crystal, symmetry, functional, E_f [eV atom⁻¹]
tetragonal Sr3Si2O7, I4/mmm, SevenNet-0 (machine-learned potential), -2.8